Formula, Space group, Functional, Energy of formation [eV per atom]
Pb3Bi2Te6, Fddd, r2SCAN+rVV10, -0.33
Sc2Te2S, "C2/c, no. 15", r2SCAN+rVV10, -1.68
Pb7Bi4Se13, "C2/m, no. 12", AM05, -0.46
ScTe2, "Immm, no. 71", r2SCAN+rVV10, -1.15